Calculated properties

Crystal & Symmetry & Method & Remark & Result \\
\hline
Al5P2As3 & I-4m2 & r2SCAN & - & cell volume 437.5 Å³; number of atoms in the cell 20; volume per atom 21.87 Å³ \\
In3PAs2 & Imm2 & SevenNet-l3i5 (machine-learned potential) & - & conventional cell volume (12 atoms) 343.1 Å³ \\
Rb3Pu(AsO4)2 & C2/m & r2SCAN & - & volume of the unit cell (28 atoms) 506.2 Å³ \\
C2MgN2Se2 & P21/c & HSE06+D3 & - & unit-cell volume 288.1 Å³; number of formula units Z 2 \\
BaMgAg2Al & C2 & r2SCAN & - & cell volume 753.4 Å³; number of atoms in the cell 30; volume per atom 25.11 Å³ \\
La3YSb2 & P-4m2 & PBEsol & - & volume of the conventional unit cell 185.9 Å³; number of formula units Z 1 \\
lithium aluminum iodide & I-4 & PBEsol & - & conventional cell volume 472.7 Å³; number of atoms in the cell 12; volume per atom 39.39 Å³ \\
Ta2Mn3Si & R-3m & OFR2 & - & unit cell volume (hexagonal axes, 18 atoms) 234.6 Å³ \\
C11H11NO2 & P21/m & r2SCAN+rVV10 & - & conventional cell volume 446.0 Å³; number of formula units Z 2; volume per atom 8.920 Å³ \\
lanthanum copper oxysulfide & P-6m2 & PBE+U+D3 & - & unit-cell volume 81.71 Å³; number of formula units Z 1; volume per atom 20.43 Å³ \\
w-BN & P63mc & PW91 & - & cell volume 24.08 Å³; number of atoms in the cell 4 \\
Sr5La2Mn2O10 & Pm & r2SCAN+U & - & conventional cell volume 310.1 Å³; number of formula units Z 1 \\
SrFeF6 & R-3 & SOGGA11 & doubtful & unit-cell volume (hexagonal axes) 431.0 Å³; number of formula units Z 3 \\
Cd4Hg2S3Te3 & Cm & PBEsol & - & conventional cell volume 703.2 Å³; number of formula units Z 2 \\
BeCu2GeTeSe3 & P1 & PBEsol & - & unit cell volume 168.8 Å³; number of formula units Z 1 \\
BaAgS2 & P4/mmm & MACE-MPA-0 (machine-learned potential) & - & cell volume (4 atoms) 106.4 Å³ \\
CaTi2O4-type magnesium chromite & - & optB86b-vdW & - & cell volume (28 atoms) 260.4 Å³ \\
MnPd4Ni & P-1 & r2SCAN & doubtful & volume of the unit cell (Z = 1) 85.80 Å³; volume per atom 14.30 Å³ \\
SrMgAgZn & R3m & r2SCAN & - & cell volume V (hexagonal axes, 12 atoms) 311.4 Å³ \\
RhNi & P-6m2 & SevenNet-0 (machine-learned potential) & - & unit cell volume 25.43 Å³; number of formula units Z 1; volume per atom 12.71 Å³ \\
Pd3Au2Sb & Cmmm & r2SCAN & - & unit cell volume (Z = 2) 202.4 Å³ \\
PdCu2Sb2 & P63/mmc & r2SCAN+rVV10 & - & cell volume V (10 atoms) 183.1 Å³ \\
BaGa2B2 & I4/mmm & PBE & - & volume of the conventional unit cell (Z = 2) 175.5 Å³ \\
LaIrP & P63/mmc & r2SCAN & - & unit cell volume 125.0 Å³; number of atoms in the cell 6 \\